DFT results

- HfCuKF7 (Cmcm): r²SCAN+U energy above the convex hull 1 meV atom⁻¹, ρ 5.21 g/cm³, spin-orbit-corrected formation energy per atom -3.275 eV per atom
- ilmenite-type magnesium metastannate (R-3), vacant O site, growth conditions giving the lowest defect formation energy: r²SCAN with HSE06 band edges (remark: further charges may be stable) defect formation energy at mid-gap 1.11 eV
- a-La13.9Hf9.5Si7Al6.2O63.3: r²SCAN+rVV10 (remark: a learned potential made the glass) mass density 5.963 g/cm³, modulus of elasticity 95.010 GPa, mean coordination of the cations 5.753, bond length (mean) 2.180 angstrom, energy of formation -3.549 eV per atom
- AgIn2SbS2 (I-4m2): GGA-PBEsol bulk elastic modulus 55 GPa
- Al5Ag4 (P-1): r²SCAN avg. Bader charge (Ag) -0.75 e, avg. Bader charge (Al) 0.60 e
- Pt2ZrScCa (I-4m2): r²SCAN electronic density of states at the Fermi level N(EF) 0.76 per eV per atom
- Mn3ClF5 (Cmmm): r²SCAN+U (remark: has imaginary modes) largest imaginary phonon frequency -32 1/cm, maximum phonon wavenumber 479 1/cm, ωLO,max at Γ 464 1/cm
- CaC (P4/mmm): r²SCAN V/N 21.6 Å3/atom